DFT results

gallium arsenide, defect pair of arsenic-site nitrogen and arsenic-site oxygen; HSE06; metastable transition level above valence band (+1/0) 0.92 eV; metastable transition level below conduction band (+1/0) 0.43 eV